DFT results

Compound & Space group & Method & Remark & Net moment per formula unit [μB] \\
\hline
monoclinic Mg$_{10}$VO$_{12}$ & No. 5 & r²SCAN+U & the magnetic order is undecided & 1.00 \\
monoclinic YInHfTe$_5$ & No. 6 & r²SCAN+rVV10 & - & 0.00 \\
hexagonal dilithium peroxide (Li$_2$O$_2$) & No. 174 & r2SCAN & - & 0.00 \\
RbNiPF6 & P3 & r²SCAN+rVV10 & another spin order may be lower & 2.00 \\
tetragonal BaFeOsP$_2$ & No. 119 & r2SCAN & - & 0.00 \\
tetragonal Sc$_{12}$NiIn$_3$ & No. 123 & r2SCAN & - & 5.16 \\
monoclinic SrBiBS$_4$ & No. 12 & r²SCAN+rVV10 & - & 0.00 \\
orthorhombic Ni$_3$Ru$_2$Al$_6$ & No. 71 & LDA & - & 0.00 \\
monoclinic K$_2$LiFe$_3$Se$_4$ & No. 15 & r2SCAN & - & 0.00 \\
monoclinic Hf$_2$CoGe$_2$ & No. 12 & r2SCAN & - & 0.00 \\
BaLa3Y2ScHfO12 & P21 & r2SCAN & - & 0.00 \\
Sr2Ni(SeO3)3 & P-1 & r²SCAN+U & - & 0.00 \\
monoclinic TaMo$_{35}$N$_{19}$ & No. 8 & r2SCAN & - & 0.00 \\
tetragonal Bi$_2$Cu$_2$O$_5$ & No. 84 & r²SCAN+rVV10 & - & 0.00 \\
AuTa$_{2}$N & P$\bar{6}$m2, no. 187 & r2SCAN & - & 0.00 \\
tetragonal MoAu$_8$ & No. 139 & HSE06 & another spin order may be lower & 3.92 \\